crystal  space group  theory  result
Al4Ge9La17N33  F-43m, No. 216  r2SCAN shifted to the HSE06 gap  optical absorption edge at 10 μm⁻¹ (direct transitions only) 3.44 eV; direct contribution to the absorption coefficient at 589 nm 0.00 per μm; η_max of an ideal 0.5 μm thick solar cell (direct transitions only) 4.7 %
C30H30O4  P-1, No. 2  r2SCAN+rVV10 shifted to the HSE06 gap  optical absorption edge at 10 μm⁻¹ (direct transitions only) 1.81 eV; η_max of an ideal 0.5 μm thick solar cell (direct transitions only) 14.2 %
Fr2RbCmF6  Fm-3m  r2SCAN shifted to the HSE06 gap  optical absorption edge at 10 μm⁻¹ (direct transitions only) 7.80 eV; direct contribution to the absorption coefficient at 589 nm 0.00 per μm; η_max of an ideal 0.5 μm thick solar cell (direct transitions only) 0.0 %
Na4Al3Ge3O12I  P-43n  r2SCAN shifted to the HSE06 gap  optical absorption edge at 10 μm⁻¹ (direct transitions only) 6.48 eV; direct contribution to the absorption coefficient at 589 nm 0.00 per μm; η_max of an ideal 0.5 μm thick solar cell (direct transitions only) 0.0 %